DFT results

At the r2SCAN+rVV10 level, BiRuTaO7 (space group P-1) shows a unit cell volume (Z = 4) of 541.2 Å³.
According to DFT (r2SCAN), Ca2Ir4Ge3Sb (space group P-4m2) has a unit cell volume of 187.8 Å³, a number of atoms in the cell of 10 and a volume per atom of 18.78 Å³.
At the DFT-PBEsol level, PbMg2SeTe2 (space group Cm) shows a unit cell volume of 410.4 Å³ and a number of formula units Z of 2.
At the DFT-PBEsol level, HgVC4N4S4 (space group I-4) shows a unit cell volume of 665.8 Å³, a number of formula units Z of 2 and a volume per atom of 23.78 Å³.
According to r2SCAN+U, NiNb2O6 (space group P42/mnm) has a unit cell volume of 203.8 Å³ and a number of atoms in the cell of 18.
According to DFT (LDA), Zr2As (space group I4/mmm) has a unit cell volume (12 atoms) of 224.7 Å³ and a volume per atom of 18.72 Å³.
At the r2SCAN+D3(BJ) level, SnWMoSe5S (space group Cm) shows a unit cell volume (Z = 2) of 398.2 Å³ and a volume per atom of 22.12 Å³.
At the DFT (r2SCAN) level, α-HgCrO4 shows a unit cell volume (24 atoms) of 354.0 Å³ and a volume per atom of 14.75 Å³.
At the DFT (r2SCAN) level, MnRh2In (space group P4/mmm) shows a unit cell volume (4 atoms) of 61.01 Å³ and a volume per atom of 15.25 Å³.
According to vdW-DF-C09, Pb2CdSe3 (space group Immm) has a unit cell volume (12 atoms) of 322.9 Å³.
At the DFT-PBEsol level, AuCu2SbO4 (space group P2/m) shows a unit cell volume (8 atoms) of 105.1 Å³ and a volume per atom of 13.14 Å³.
According to DFT-PBEsol, Ti2MoSn (space group Ama2) has a unit cell volume (16 atoms) of 268.3 Å³.
At the MACE-MPA-0 (machine-learned potential) level, In3AlP2Sb2 (space group P3m1) shows a unit cell volume of 236.9 Å³, a number of formula units Z of 1 and a volume per atom of 29.61 Å³.
At the MACE-MPA-0 (machine-learned potential) level, Fe2Pd7 (space group Fmmm) shows a unit cell volume (Z = 4) of 533.8 Å³ and a volume per atom of 14.83 Å³.
According to DFT (r2SCAN), La3Au2In (space group P4/mmm) has a unit cell volume of 168.9 Å³, a number of formula units Z of 1 and a volume per atom of 28.15 Å³.
At the SevenNet-0 (machine-learned potential) level, wurtzite MgO (space group P63mc) shows a unit cell volume (4 atoms) of 48.97 Å³.
According to DFT (r2SCAN), Pt2Ga2Al (space group P-3m1) has a unit cell volume of 80.79 Å³ and a number of formula units Z of 1.
At the HISS+SOC level, AuCuInGaTe4 (space group I-4) shows a unit cell volume (16 atoms) of 476.6 Å³.
At the DFT-PBEsol level, HfRhPdAg (space group Pmmm) shows a unit cell volume (Z = 1) of 62.62 Å³.
At the rSCAN level, ε-Fe2N-type W2C shows a unit cell volume of 112.4 Å³ and a number of formula units Z of 3.
At the HISS+SOC level, La2PdCuGe2 (space group P-6m2) shows a unit cell volume of 136.3 Å³ and a number of formula units Z of 1.
According to DFT-PBEsol, Ga3Al (space group Pm-3m) has a unit cell volume of 68.68 Å³, a number of formula units Z of 1 and a volume per atom of 17.17 Å³.
According to DFT (r2SCAN), NaNiSbO4 (space group P2/c) has a unit cell volume of 175.6 Å³, a number of atoms in the cell of 14 and a volume per atom of 12.54 Å³.
At the r2SCAN+D3(BJ) level, ZnSe (space group R-3m) shows a unit cell volume (hexagonal axes) of 297.6 Å³ and a number of formula units Z of 6.
At the r2SCAN+U level, magnesiochromite (MgCr2O4) shows a unit cell volume of 581.3 Å³ and a number of atoms in the cell of 56.
At the PET-OMAD-S (machine-learned potential) level, pyrite-type TiO2 (space group Pa-3) shows a unit cell volume (12 atoms) of 113.6 Å³.
According to r2SCAN-L, HgMg3Se4 (space group P-43m) has a unit cell volume (8 atoms) of 215.7 Å³.
At the DFT-PBE level, Cu2AlGaO4 (space group P-3m1) shows a unit cell volume of 86.43 Å³ and a number of formula units Z of 1.
At the DFT (r2SCAN) level, Sc3PtSn3 (space group C2/m) shows a unit cell volume (Z = 4) of 621.6 Å³ and a volume per atom of 22.20 Å³.
At the GFN1-xTB (tight binding) level, Zr4Se3S (space group I4mm) (remark: doubtful: it relaxed to a cell whose proportions differ from the given one's by over 8%) shows a unit cell volume of 343.4 Å³ and a number of formula units Z of 2.
At the r2SCAN+rVV10 level, orthorhombic LaTaO4 shows a unit cell volume of 324.2 Å³ and a number of atoms in the cell of 24.
At the DFT-PBEsol level, Sn2HfGeN4 (space group Cm) shows a unit cell volume of 242.7 Å³ and a number of formula units Z of 2.